DFT results

formula; symmetry; case; method; remark; ZPL energy for electron capture by the +1 charge state [eV]
Cs2UO2(P2O7); Pmmn; C on O's site, site 2b at 0.25 0.75 0.09; r2SCAN with HSE06 band edges; further charges may be stable; 2.40